Simulation summary

When Ge4 La2 Pd1 Pt1 in Amm2 is calculated with r2SCAN, the bulk modulus B0 is 101 GPa. We ran r2SCAN with spin–orbit coupling on TlVHCl6 in P1 and found that its net spin magnetization is 0.05 T. When NiPd2As4 in C2/m is calculated with r2SCAN, the imaginary part of the interband dielectric function at 0.5 eV is 67, the imaginary part of the interband dielectric function at 0.75 eV is 67, the imaginary part of the interband dielectric function at 1 eV is 46, the imaginary part of the interband dielectric function at 1.25 eV is 36, the imaginary part of the interband dielectric function at 1.5 eV is 32 and the imaginary part of the interband dielectric function at 2 eV is 25. We ran r2SCAN on antiperovskite MgNi3C and found that its scattering efficiency per unit path length and solid angle of the strongest Raman peak is 0 ×10⁻⁹ per cm per sr and its Raman efficiency (total) is 0 ×10⁻⁹ per cm per sr. When Eu2Au4AgSn3 in P-4m2 is calculated with PBEsol+SOC, the net magnetic moment μ is 1.37 μB per atom. We ran r2SCAN on NaCl-type AmN and found that its calculated bandgap is 0.00 eV. When Ca1 Ce1 Cl6 Rb1 in P-31c is calculated with HSE06, the calculated direct gap Eg^dir is 4.85 eV. When Ga2 O4 Sr1 in P21 is calculated with r2SCAN, the bulk modulus B0 is 73 GPa. We ran r2SCAN on Mo3Co2Cu3 in R32 (remark: doubtful: a missing or small moment may come from starting with too little spin, or none) and found that its formation energy is 0.44 eV/atom. We ran r2SCAN+rVV10 shifted to the HSE06 gap on Bi1 S3 Sc1 in P21/m and found that its refractive index extrapolated to infinite wavelength is 2.83, its electronic part of the relative permittivity (εel) is 8.02, its optical constant n at 589 nm is 3.20, its optical birefringence (λ → ∞) is 0.233, its birefringence at 589 nm is 0.379 and its direct absorption edge (α = 1 μm⁻¹) is 2.28 eV. When Co1 Nb1 Se3 Tl1 in P21/m is calculated with r2SCAN, the zz component of the Nb electric-field-gradient tensor in its principal axis system is -5.72 ×10²¹ V/m², the electric field gradient asymmetry η at the niobium nucleus is 0.30, the magnitude of CQ(Nb) is 44.3 MHz and the highest nuclear quadrupole resonance frequency of niobium is 7.33 MHz. When Br3 Fe1 Li1 in Ama2 is calculated with r2SCAN+U+rVV10, the c-axis electron effective mass is 1.9 mₑ, the electron effective mass along a is 2.9 mₑ and the me*[010] is 9.7 mₑ. When Ag2 Ga9 Mg3 in Immm is calculated with r2SCAN, the bare plasma frequency ωpl is 5.03 eV, the √⟨v_F²⟩ is 7.77 ×10⁵ m/s, the ρλ is 16.4 ×10⁻¹⁶ Ω m², the lowest plasma frequency ωp is 4.46 eV, the plasma frequency along the direction where it is highest is 5.90 eV and the ρλ along the most favorable axis is 12.5 ×10⁻¹⁶ Ω m². We ran r2SCAN+rVV10 on C12H12CuN2O6 in Cc and found that its C46 is 13.7 GPa. When I4/mcm Ba3TiS5(001) on F-43m ScNiBi(100) is calculated with r2SCAN+rVV10 with HSE06 band edges, the valence band step from ScNiBi to Ba3TiS5 is -2.45 eV and the conduction band step from ScNiBi to Ba3TiS5 is -0.45 eV. We ran r2SCAN+rVV10 on Cd1 Se1 in P63/m (at T = 300 K) and found that its lattice thermal conductivity along the a axis within a single 100 nm grain is 0.50 W/m·K, its grain-interior phonon thermal conductivity parallel to b at 100 nm grain size is 0.50 W/m·K and its lattice thermal conductivity along the c axis within a single 100 nm grain is 1.1 W/m·K.